* FGaN (C2/m): rVV10 (remark: doubtful) unit cell volume (12 atoms) 226.8 Å³
* CaMoNa2O4 (Pmn2_1): r²SCAN unit cell volume 231.0 Å³, number of formula units Z 2, volume per atom 14.44 Å³
* AuCa3Zn (C2/m): r²SCAN cell volume V (Z = 4) 586.4 Å³
* Bi2SrTe4 (R-3m): r²SCAN conventional cell volume (hexagonal axes) 777.0 Å³, number of formula units Z 3, volume per atom 37.00 Å³
* Au7Hg (P-6m2): r²SCAN unit cell volume 143.5 Å³, number of formula units Z 1, volume per atom 17.94 Å³
* RuPdNi2Si2Ge2 (Pm): PET-OMat-S (machine-learned potential) unit cell volume (8 atoms) 112.3 Å³, volume per atom 14.04 Å³
* I5K2P (I4mm): PBEsol unit-cell volume 659.3 Å³, number of formula units Z 2, volume per atom 41.21 Å³
* TiNbIr2Co2 (Amm2): r²SCAN volume of the unit cell 161.1 Å³, number of formula units Z 2
* Si2TiZr (Pmn2_1): PBEsol cell volume V 127.2 Å³, number of formula units Z 2
* BaO3Ru (P6_3/mmc): r²SCAN unit cell volume 145.0 Å³, number of atoms in the cell 10
* wurtzite TeZn (P6_3mc): rSCAN cell volume V 114.3 Å³, number of atoms in the cell 4, volume per atom 28.59 Å³
* CsCuSe3Th (Cmcm): r²SCAN+rVV10 volume of the unit cell 723.4 Å³, number of atoms in the cell 24
* GeInTe3 (R-3): r²SCAN+rVV10 cell volume V (hexagonal axes) 954.3 Å³, number of formula units Z 6
* half-Heusler BiLuNi: PET-OMat-S (machine-learned potential) unit cell volume 262.0 Å³, number of formula units Z 4
* Ge4La2Rh3Sn (P-4m2): r²SCAN cell volume 197.4 Å³, number of formula units Z 1
* BaSrZnB2O6 (Cm): r²SCAN cell volume (22 atoms) 266.7 Å³, volume per atom 12.12 Å³
* arsenopyrite-type RuSSb: PET-OMat-S (machine-learned potential) volume of the conventional unit cell 224.5 Å³, number of atoms in the cell 12, volume per atom 18.71 Å³
* C3H6LiO7P (P-1): r²SCAN+rVV10 volume of the unit cell (36 atoms) 329.8 Å³, volume per atom 9.160 Å³
* PbSeSnTe (Amm2): r²SCAN+rVV10 unit-cell volume (8 atoms) 240.5 Å³
* Mo3W (Immm): r²SCAN cell volume 125.7 Å³, number of formula units Z 2
* V5Tl (Cmmm): PBEsol cell volume V 172.0 Å³, number of atoms in the cell 12
* ordered Si0.25Ge0.75 (C2/m): PBE conventional cell volume (16 atoms) 368.0 Å³
* cubic O3Y2: HSE06 unit cell volume 1187 Å³, number of atoms in the cell 80, volume per atom 14.84 Å³
* Ag15CuN32P15Ta (I-4): r²SCANh conventional cell volume (Z = 2) 1422 Å³